{"formula": "SiAsTe3", "sg": "R-3", "xc": "HSE", "calculated E_gap [eV]": 1.03}
{"formula": "pyrochlore Y2Ti2O7", "sg": "Fd-3m", "xc": "B3LYP", "calculated E_gap [eV]": 4.72}
{"formula": "silver hexafluorotitanate (Ag2TiF6)", "sg": "P42/mnm", "xc": "HSE", "calculated E_gap [eV]": 4.22}
{"formula": "niobium(IV) selenide (NbSe2)", "sg": "P-6m2", "xc": "HSE", "calculated E_gap [eV]": 0.00, "experimental value": "NbSe2 (trigonal prismatic polymorph): band gap = 0 eV (a metal, no gap)"}
{"formula": "AmO7Ta2", "sg": "C2/m", "xc": "HSE", "calculated E_gap [eV]": 1.71}
{"formula": "ordered PbS0.5Se0.25Te0.25", "sg": "R3m", "case": "R3m configuration, 20% heteroatomic pairs", "xc": "HSE", "calculated E_gap [eV]": 0.92}
{"formula": "ordered Hg0.8Zn0.2S0.2Se0.8", "sg": "R3m", "case": "lattice fixed to that of Cd4ZnSSe4", "xc": "PBE0", "calculated E_gap [eV]": 0.76}
{"formula": "Ga2SnTe", "sg": "I-42d", "xc": "HSE", "calculated E_gap [eV]": 0.55}
{"formula": "MnO3SSr2", "sg": "P4/nmm", "xc": "HSE", "calculated E_gap [eV]": 0.00}
{"formula": "B9Lu5O21", "sg": "P2/c", "xc": "HSE", "calculated E_gap [eV]": 6.67}
{"formula": "Ca2NpO4", "sg": "Pbam", "xc": "HSE", "calculated E_gap [eV]": 3.55}
{"formula": "Ba3O7Pt2", "sg": "Cc", "xc": "r²SCAN", "calculated E_gap [eV]": 0.00}